We ran r2SCAN+rVV10 with HSE06 band edges on F on Se's site in HgInAsSe [R3m] (in the growth that favours it most) and found that its formation energy with Fermi level at valence band top (charge +1) is 0.54 eV and its formation energy with Fermi level at valence band top (charge 0) is 0.74 eV.

When Y₃Ir₂Ga [P4/mmm] is calculated with r2SCAN meta-GGA, the shear modulus is 29.7 GPa, the Young's modulus is 81.5 GPa, the Poisson ratio is 0.37, the density is 9.55 g/cm³, the hydrostatic bulk modulus is 104 GPa and the universal anisotropy index is 4.9.

When K₃Na₉BiNb₃O₁₆ [R3m] is calculated with r2SCAN meta-GGA, the density is 4.00 g/cm³, the energy above competing phases is 58 meV/atom and the cohesive energy is 4.62 eV/atom.

We ran r2SCAN meta-GGA on ScInIrO6 [P-31c] (at 300 K) and found that its median free path (heat carriers) is 64 nm, its median speed (heat carriers) is 2.9 km/s and its median lifetime (heat carriers) is 22 ps.